{"formula": "alpha-iron disilicide", "case": "biaxial ε∥ = -2.4%, (001) plane", "xc": "DFT (LDA)", "mean density of states in a window of roughly ±0.2 eV centred on EF [states/eV per atom]": 0.360, "average Fermi velocity [10⁵ m/s]": 2.816, "total energy per atom referenced to zero strain [meV atom⁻¹]": 19.36, "average in-plane normal stress (+ tensile, − compressive) [GPa]": -11.14}
{"formula": "MoRu3Si2", "sg": "P4/mmm", "xc": "rSCAN", "mean density of states in a window of roughly ±0.2 eV centred on EF [states/eV per atom]": 0.373}